[r2SCAN] Cu3MnS4 [No. 215]: EFG Vzz (Cu) = -0.92 ×10²¹ V/m², Cu quadrupolar asymmetry parameter ηQ = 0.06, Cu quadrupolar coupling magnitude = 4.90 MHz, maximum copper nuclear quadrupole resonance (NQR) frequency = 2.45 MHz, EFG Vzz (Mn) = -0.095 ×10²¹ V/m², Mn quadrupolar asymmetry parameter ηQ = 0.00
[r2SCAN+U] Fr2Fe3F8 [C2/m]: me* (DOS) = 0.29 m₀, NC (300 K) = 3.9e+18 per cm³, energy separation to the next conduction band of the same spin = 2.17 eV, energy distance to the bottom of the conduction band of opposite spin = 0.20 eV, valence-band density-of-states effective mass = 26 m₀, effective DOS Nv (T = 300 K) = 3.4e+21 per cm³
[HSE06+D3] YBi3Te6 [No. 160]: total magnetic moment per atom = 0.0 μ_B/atom
[PBEsol] In2AlGaB2Sb6 [No. 1]: theoretical energy gap = 0.0 eV
[r2SCAN+rVV10] rhombohedral Ti5Al2C3(0001)/rhombohedral CdCN2(01-12): shortest film–substrate distance = 2.10 Å, interface dipole = 1.22 eV
[HSE06] molybdenum diselenide [No. 12], under 1.5 GPa: theoretical energy gap = 0.0 eV [experiment: MoSe2 (P63/mmc) at ambient pressure: band gap = 1.09 eV]
[HSE06] PbSi4C5 [No. 44]: theoretical lowest direct band-gap energy E_dir = 1.592 eV, hole effective mass (harmonic mean over directions) = 0.607 m₀
[r2SCAN] FeCo6Pt [No. 12]: shortest Co–Co bond length = 2.47 Å, Fe–Co nearest-neighbor distance = 2.48 Å, Co–Pt nearest-neighbor distance = 2.56 Å
[PBEsol] NaTlSe2S [No. 8]: mean nearest-neighbor distance dNN(Se) = 2.274 Å
[r2SCAN+rVV10] C16H14CoN8 [No. 14]: spin splitting between the valence band edges = 0.51 eV, width of the fully spin-polarized energy window above the CBM = 1.35 eV
[r2SCAN] Zr5TiN6 [No. 12]: cell volume per atom = 12 A^3/atom
[r2SCAN] Y3NS3 [Pnma]: shear modulus μ = 37.5 GPa, elastic modulus (E) = 96.1 GPa, Poisson's ratio σ = 0.28, calculated density = 4.25 g/cm^3, bulk modulus = 72.3 GPa, universal anisotropy = 0.57
[r2SCAN with HSE06 band edges] ordered Ba0.25Sr0.75F2 [No. 221], native fluorine interstitial, in the growth limit that most favours this defect: ΔHf (EF = E_VBM + Eg/2) = -1.20 eV
[r2SCAN] LaSiF7 [No. 11]: ΔE_hull = 0.0 meV/atom, crystal binding energy relative to isolated atoms = 5.54 eV per atom, calculated density = 4.13 g/cm^3
[r2SCAN] ZnTi2Se4 [No. 227]: EFG Vzz (Zn) = 0.00 ×10²¹ V/m², EFG Vzz (Ti) = -3.45 ×10²¹ V/m², Ti quadrupolar asymmetry parameter ηQ = 0.00, Ti quadrupolar coupling magnitude = 20.6 MHz, maximum titanium nuclear quadrupole resonance (NQR) frequency = 4.41 MHz, EFG Vzz (Se) = 6.82 ×10²¹ V/m²
[r2SCAN] RbBi2(SeO3)F5 [No. 14]: me* (DOS) = 2.2 m₀, NC (300 K) = 8.2e+19 per cm³, energy separation to the next conduction band = 0.00 eV, hole effective mass = 1.0 m₀, valence-band density-of-states effective mass = 1.2 m₀, effective DOS Nv (T = 300 K) = 3.2e+19 per cm³
[r2SCAN] K3Ba2PaO6 [No. 12]: splitting of the top two valence bands = 0.00 eV
[r2SCAN] CaBeTeO5 [No. 15]: ΔE_hull = 15 meV/atom, crystal binding energy relative to isolated atoms = 5.00 eV per atom, calculated density = 4.70 g/cm^3, spin-orbit-corrected formation energy per atom = -2.195 eV per atom
[CHGNet 0.3.0 (machine-learned potential)] Hf4GaO8 [No. 216], -1.5% biaxial strain parallel to (001): total energy per atom referenced to zero strain = 0.759 meV/atom, average in-plane stress (σxx + σyy)/2 (tensile > 0) = -0.573 GPa
[r2SCAN] (101)-oriented Ruddlesden–Popper Sr3Ti2O7 surface [No. 139], terminated by half a plane of Sr, with O, Sr and O beneath: position of filled surface states above the valence band edge = 0.17 eV, isotropic surface stress f (tensile positive) = 1.2 N/m
[r2SCAN] KCu2H3Se2O10 [No. 12]: electron effective mass along [010] = 5.1 m₀, electron effective mass in a direction tilted 15 degrees from the perpendicular to the ab plane = 7.6 m₀, electron effective mass at 15° from the a axis = 25 m₀
[HSE06] NaMn5Se8 [No. 8]: theoretical energy gap = 0.0 eV
[r2SCAN] Na3YPu2S6 [No. 12]: Pu magnetic moment = 4.73 Bohr magnetons
[PBEsol] Cr2Al [P-3m1], spins parallel: cell volume per atom = 12 A^3/atom